Computed values

SnCl3Br (Pmn21) by rev-vdW-DF2 -> directionally averaged hole effective mass (harmonic mean) 1.973 m₀